Calculated properties

CrB-type TaB(111)/monoclinic Y<sub>2</sub>MoO<sub>6</sub>(100); r2SCAN+rVV10; d<sub>min</sub> (film–substrate): 1.51 Å; interface dipole: 0.351 eV
monoclinic NiBiF<sub>5</sub> (nickel bismuth fluoride) [C2/c], parallel spin configuration; DFT (PBEsol); total magnetic moment per atom: 0.29 Bohr magnetons per atom
orthorhombic intermetallic Y<sub>2</sub>Pd<sub>3</sub>Al<sub>5</sub> [Ibam]; DFT (r2SCAN); DOS at E<sub>F</sub>: 0.39 per eV per atom
rhombohedral Cs<sub>12</sub>BaI<sub>14</sub> (cesium barium iodide) [R-3]; DFT (r2SCAN); crystal density: 4.30 g/cm^3; cohesive energy per atom: 2.83 eV per atom
Co2Ga2Se5 [P-3m1], at 1.5 GPa; rVV10; total magnetic moment per atom: 0.22 Bohr magnetons per atom
orthorhombic intermetallic MoRu<sub>6</sub>Al<sub>5</sub> [Immm]; PET-OMAD-S (machine-learned potential); lowest zone-center optical phonon frequency (negative if imaginary): 127.2 cm^-1
monoclinic C<sub>6</sub>H<sub>6</sub>BFO<sub>2</sub> [P2<sub>1</sub>/c], -1% (010) biaxial strain; GW (G0W0 from PBE); calculated bandgap: 6.34 eV
orthorhombic Hf<sub>3</sub>VCN<sub>3</sub> [Pmmm], fixed Hf<sub>3</sub>TiCN<sub>3</sub> cell; SCAN+rVV10 (remark: doubtful: the run may have ended in a false, metastable or unconverged electronic or spin state); total magnetic moment per atom: 0.01 Bohr magnetons per atom
tetragonal ScHfGe (scandium hafnium germanide) [P4/nmm]; DFT (r2SCAN); principal EFG component V<sub>zz</sub> at the Sc site: -3.41 ×10²¹ V/m²; scandium electric field gradient (EFG) asymmetry parameter: 0.00; size of the Sc NMR quadrupolar coupling C<sub>Q</sub>: 18.2 MHz; highest ν<sub>NQR</sub>(Sc): 3.89 MHz; principal EFG component V<sub>zz</sub> at the Hf site: -2.51 ×10²¹ V/m²; hafnium electric field gradient (EFG) asymmetry parameter: 0.00
Cr2S3 [R-3c]; r2SCAN+rVV10; volume per atom: 16.9 Å3/atom
SrAg9Zn2 [I41/amd], (321) surface; DFT (r2SCAN); surface formation energy: 0.91 J/m²
Ba4InIrO8 [Cmmm]; DFT (r2SCAN); mean-field transition temperature T<sub>MF</sub>: 22 K; paramagnetic Curie–Weiss temperature: -24 K
rhombohedral Rb<sub>2</sub>CoPdCl<sub>6</sub> (rubidium cobalt palladium chloride) [R-3m]; hybrid DFT (HSE06); calculated minimum direct band gap: 2.28 eV
monoclinic K<sub>3</sub>Al<sub>2</sub>As<sub>3</sub> (potassium aluminum arsenide) [P2<sub>1</sub>/m], point defect Mg<sub>Al</sub>; r2SCAN+rVV10 with HSE06 band edges (remark: further charges may be stable); E(-1/0) - E<sub>VBM</sub>: 0.43 eV; E<sub>CBM</sub> - E(-1/0): 1.65 eV
orthorhombic intermetallic Ba<sub>2</sub>AuSn<sub>3</sub> [Fmmm]; DFT (r2SCAN); real part of the dielectric function at 633 nm: 0.98; imaginary relative permittivity (2nk) at 633 nm: 17
AcI3 [P63/m]; r2SCAN+rVV10; principal EFG component V<sub>zz</sub> at the Ac site: -6.07 ×10²¹ V/m²; actinium electric field gradient (EFG) asymmetry parameter: 0.00; principal EFG component V<sub>zz</sub> at the I site: -12.7 ×10²¹ V/m²; iodine electric field gradient (EFG) asymmetry parameter: 0.51; size of the I NMR quadrupolar coupling C<sub>Q</sub>: 211 MHz; highest ν<sub>NQR</sub>(I): 60.3 MHz
tetragonal RbRaUO<sub>4</sub> (rubidium radium uranium oxide) [I4mm]; r2SCAN+U shifted to the HSE06 gap; E<sub>onset</sub> (direct absorption, α = 1/μm): 5.25 eV; calculated E<sub>onset</sub> − E<sub>g</sub>: 1.58 eV; E<sub>onset</sub> (direct absorption, α = 10/μm): 5.59 eV; direct optical absorption coefficient α at λ = 589 nm: 0.00 per μm; maximum theoretical PV efficiency for a 0.5-micrometer-thick absorber (direct absorption only): 0.0 %
monoclinic CoP<sub>2</sub> (cobalt phosphide) [P2<sub>1</sub>/c], absolute temperature 300 K; DFT (r2SCAN); a-axis lattice thermal conductivity: 54 W/(m K); lattice thermal conductivity along [010]: 65 W/(m K); lattice thermal conductivity along the c axis: 60 W/(m K)
orthorhombic MnSiO<sub>3</sub> [Pbcn]; r2SCAN+U; vibrational contribution to the free energy at 50 K: 84 meV atom⁻¹; vibrational contribution to the free energy at 100 K: 82 meV atom⁻¹; vibrational contribution to the free energy at 200 K: 74 meV atom⁻¹; vibrational contribution to the free energy at 298 K: 60 meV atom⁻¹; vibrational contribution to the free energy at 600 K: -18 meV atom⁻¹; vibrational contribution to the free energy at 1000 K: -173 meV atom⁻¹
Ba3RhPd [P21/m]; DFT (r2SCAN); elastic stiffness constant C<sub>11</sub>: 37.2 GPa; elastic stiffness constant C<sub>12</sub>: 25.3 GPa; elastic stiffness constant C<sub>13</sub>: 17.5 GPa; elastic stiffness constant C<sub>22</sub>: 51.7 GPa; elastic stiffness constant C<sub>23</sub>: 27.5 GPa; elastic stiffness constant C<sub>33</sub>: 28.6 GPa
amorphous Lu0.8B0.2O1.5 on GaN; dielectric-dependent PBE0 (remark: a learned potential made the glass); calculated electronic band gap of the insulating layer: 6.155 eV
tetragonal RaMn<sub>2</sub>Cm<sub>2</sub>O<sub>7</sub> [I4/mmm]; r2SCAN+U; DOS at E<sub>F</sub>: 0.078 per eV per atom
triclinic Ca<sub>2</sub>Bi<sub>10</sub>O<sub>17</sub> (calcium bismuth oxide) [P1]; r2SCAN and r2SCAN+rVV10 (remark: signs depend on the cell's orientation); Pockels coefficient r<sub>33</sub>: 0.63 pm/V; Pockels coefficient r<sub>21</sub>: 0.62 pm/V; Pockels coefficient r<sub>13</sub>: 0.61 pm/V; Pockels coefficient r<sub>41</sub>: 0.58 pm/V; Pockels coefficient r<sub>23</sub>: 0.58 pm/V; Pockels coefficient r<sub>12</sub>: 0.56 pm/V
tetragonal VSnO<sub>4</sub> (vanadium tin oxide) [P-42<sub>1</sub>m], superlattice with 2/2 periodicity; hybrid DFT (HSE06); conduction-band effective mass: 3.67 m0